Crystal; Symmetry; Case; Functional; Result
LaRh₂GeSi; I4mm; -; r²SCAN; "field gradient Vzz (La) -6.31 ×10²¹ V/m²; field gradient's asymmetry (La) 0.00; quadrupole coupling size (La) 31.5 MHz; highest NQR line (La) 6.74 MHz; field gradient Vzz (Rh) -3.23 ×10²¹ V/m²; field gradient's asymmetry (Rh) 0.41"
CrRhPt; I4mm; -; r2SCAN with spin–orbit coupling; "orbital moments (spins along [1 −1 0], Cr) 0.047 μB; orbital moments (spins along [1 −1 0], Pt) 0.001 μB; orbital moments (spins along [110], Cr) 0.044 μB; orbital moments (spins along [110], Pt) 0.020 μB"
Zr₂Mn₃Si; P6₃/mmc; j: 0.9, double counting: fixed, bands: r2scan, kelvin: 600; r2SCAN+DMFT at 600 K with J = 0.9 eV and a fixed double counting; magnetic ions' share of the states at the poorer edge of the gap by DMFT, taken as 0 if there is no gap or a wide band sets it 0.00 %
ScHf₂Sn₂; P4/mbm; -; r²SCAN; "electrons per atom (filled shells, Sc 3d) 1.8; band centre from the Fermi level (filled shells, Sc 3d) -1.31 eV; electrons per atom (filled shells, Hf 5d) 3.2; band centre from the Fermi level (filled shells, Hf 5d) -1.84 eV; electrons per atom (filled shells, Sn 5s) 1.3; band centre from the Fermi level (filled shells, Sn 5s) -8.11 eV"